First-principles data

r²SCAN gives orthorhombic ThFe$_{2}$Co$_{3}$ in Cmmm, no. 65 a unit-cell volume of 177.1 Å³ and a number of formula units Z of 2.